Co2RhAl (P4/mmm)
functional: PET-OMat-S (machine-learned potential)
cell volume per atom: 12.5 Å³ per atom

Na2BaSrAs2 (P-4m2)
functional: SCAN+rVV10
enthalpy of mixing ΔH_mix from the F-43m end members NaSrAs and NaBaAs: 5.075 meV per atom

CHO (P-1)
functional: r2SCAN+rVV10
effective hole mass along a direction tilted 2° from the c axis: 2.1 m0

BaPdTeO6 (P312), O vacancy
functional: r2SCAN with HSE06 band edges
zero-phonon energy for hole capture at a centre of charge 0: 1.68 eV

dibarium germanate (Ama2)
functional: PBEsol
electron effective mass m*: 0.40 m0

K3Tl3ZnF8 (R-3m)
functional: r2SCAN
shortest Zn–F distance: 2.07 Å
shortest K–F distance: 2.59 Å
shortest Tl–F distance: 2.73 Å

Fm-3m Ag(111) on Cmcm Ca3VN3(001), fit 2
functional: r2SCAN+rVV10
shortest film–substrate distance: 2.79 Å
interface dipole: 1.68 eV

ScGaAl6 (Cmmm)
functional: r2SCAN
intensity reflection coefficient at 450 nm: 77 %
intensity reflection coefficient at 550 nm: 76 %
intensity reflection coefficient at 633 nm: 74 %
intensity reflection coefficient at 650 nm: 74 %

Ba4As2S (Fd-3m)
functional: PBEsol
directionally averaged hole effective mass (harmonic mean): 1.343 m0

Na3BiO4 (P2/c), (10-1) facet
functional: r2SCAN
surface IP: 5.52 eV

Nb4Ru3Al (P4/mmm)
functional: LDA
computed E_gap: 0.00 eV

CaMg6Sc (P-6m2)
functional: r2SCAN
phonon-induced electrical resistivity parallel to the basal plane at 300 K: 16.74 uOhm cm
phonon resistivity ρph parallel to c at T = 300 K: 19.53 uOhm cm
dimensionless electron–phonon coupling λel-ph: 0.250
electronic mean free path ℓ at 300 K: 9.227 nm

Ca4GeBi (C2/c)
functional: r2SCAN
EFG Vzz (Ge): 12.4 ×10²¹ V/m²
EFG asymmetry parameter η at the Ge site: 0.22
abs(CQ) for Ge: 58.9 MHz
highest NQR transition frequency for Ge: 9.78 MHz
EFG Vzz (Bi): 19.0 ×10²¹ V/m²
EFG asymmetry parameter η at the Bi site: 0.53

Ta2Pd3Se8 (Pbam), Mo on Ta's site, in the growth that favours it most
functional: r2SCAN with HSE06 band edges
remark: further charges may be stable
formation energy E_f of the defect with charge +1 for a Fermi level at the top of the valence band: -0.17 eV
formation energy E_f of the defect with charge 0 for a Fermi level at the top of the valence band: 0.63 eV

Ba3SrSn2O8 (Cm)
functional: PBEsol
remark: doubtful
directionally averaged hole effective mass (harmonic mean): 2.100 m0

Y3Mg2Au3 (P63/mcm)
functional: r2SCAN
cell volume per atom: 23.2 Å³ per atom